Computed values

[DFT (PBEsol)] ZnRuPd6 in No. 123 (remark: another spin order may be lower): total magnetic moment = 1.57 μB per formula unit
[DFT-LDA] Ti2TaWCo8 in No. 156 (remark: another spin order may be lower): magnetic moment = 2.08 μB/formula unit
[r2SCAN meta-GGA] YIn(AsO4)2 in I-4m2: total magnetic moment per formula unit = 0.00 Bohr magnetons
[r2SCAN meta-GGA] YbRh2Ge2 in No. 139: magnetic moment per formula unit = 0.00 μB
[r2SCAN+rVV10] GdBrCl2 in No. 12: net moment per formula unit = 0.00 μB
[optB86b-vdW] Ta2BS2 in P63/mmc: total magnetic moment = 0.00 μB per formula unit
[r2SCAN+rVV10] Ba2Bi2Sb in No. 71: net moment = 0.00 μB/formula unit
[r2SCAN+U] Ga2MoO6 in No. 150: total magnetic moment per formula unit = 0.00 Bohr magnetons
[r2SCAN meta-GGA] Rb7AgCrMo7Sb8O48 in Cm: net magnetic moment = 0.00 μB/formula unit
[HSE06+D3] CaSnTe2 in No. 63: net magnetic moment = 0.00 μB/formula unit
[DFT (PBEsol)] HfMoS4 in No. 115 (remark: doubtful; another spin order may be lower): total spin moment = 1.80 μB per formula unit
[r2SCAN+rVV10+SOC] MnS2 in R-3m (remark: other calculations of this phase find no net moment): net magnetic moment = 3.00 μB/formula unit
[r2SCAN meta-GGA] Sr3P4 in No. 43: total spin moment = 0.00 μB per formula unit
[r2SCAN meta-GGA] Ba4Nb10O25 in No. 82: total magnetic moment per formula unit = 0.00 μB
[r2SCAN+rVV10] Ga15PbSnSb15 in Cm: net moment = 0.00 μB/formula unit
[HSE06 hybrid DFT] Cr2InB in No. 194 (remark: another spin order may be lower): total moment μ_tot = 4.80 μB per formula unit
[vdW-DF-C09] Ir3Co in No. 44: total spin moment per formula unit = 2.26 μB
[r2SCAN+U] Cu8NiTa10F60 in No. 229 (remark: the magnetic order is undecided): total moment μ_tot = 2.00 μB per formula unit
[r2SCAN meta-GGA] BaCaMnS3 in Pnma: net magnetic moment = 0.00 μB/formula unit
[r2SCAN meta-GGA] LaPrF6 in No. 150 (remark: 4f moments left out): net magnetic moment = 0.00 μB/formula unit
[r2SCAN meta-GGA] In7HfGe7BO28 in No. 1: net moment per formula unit = 0.00 μB
[DFT-LDA] AmAs in No. 166 (remark: not the ground state): total magnetic moment = 0.00 μB per formula unit
[PW91] TiNb3Co4 in No. 123 (remark: another spin order may be lower): net magnetic moment = 6.14 μB/formula unit
[r2SCAN+U] FrNiP3O9 in R32: magnetic moment per formula unit = 0.00 μB
[DFT-LDA] NiCO3 in R-3c (remark: in its own antiferromagnetic order): net magnetic moment = 0.00 μB/formula unit
[r2SCAN meta-GGA] YAu2Ga2 in I4/mmm: magnetic moment per formula unit = 0.00 μB
[MS-B86bl] ZnNi5 in No. 189: total spin moment = 2.39 μB per formula unit
[r2SCAN+rVV10] Sr3LaO4 in Pm-3m: total moment μ_tot = 0.00 μB per formula unit
[rVV10] AuO2F6 in P-1: total magnetic moment = 1.00 μB per formula unit
[r2SCAN meta-GGA] CsCu2F7 in P4/mmm: net magnetic moment = 0.00 μB/formula unit
[r2SCAN+rVV10] Ag2HgSiTeS3 in No. 8: total spin moment = 0.00 μB/formula unit
[r2SCAN meta-GGA] PbTi3O7 in No. 11: magnetic moment = 0.00 μB per formula unit